First-principles data

[r²SCAN] Fe1 La3 Mn1 S7 in #173: root-mean-square displacement of lanthanum along the c axis at 298 K = 0.105 Å, root mean square atomic displacement (La, ⊥ c, 298 K) = 0.090 Å, root-mean-square displacement of manganese along the c axis at 298 K = 0.097 Å, root mean square atomic displacement (Mn, ⊥ c, 298 K) = 0.104 Å, root-mean-square displacement of iron along the c axis at 298 K = 0.084 Å, root mean square atomic displacement (Fe, ⊥ c, 298 K) = 0.098 Å
[r²SCAN shifted to the HSE06 gap] Ag1 Rh1 S2 in #160: n(0) = 3.45, ε_inf = 11.9, refractive index at 589 nm = 4.72, zero-frequency electronic birefringence Δn(0) = 0.042, birefringence at a wavelength of 589 nm = 0.064, energy at which direct absorption first reaches 1 per micrometre = 1.81 eV